Calculated properties

r2SCAN+rVV10 gives Ge2Te2Se (Cmc2_1) a total spin moment of 0.00 μB per formula unit.
r2SCAN+rVV10 gives La4O4Se3 (Amm2) a total spin moment of 0.00 μB per formula unit.